{"formula": "cubic B4Sb3P", "sg": "P-43m", "xc": "PET-MAD-S 1.6 (machine-learned potential)", "BP–BSb mixing energy (F-43m endmembers as reference) [meV atom⁻¹]": 95.31}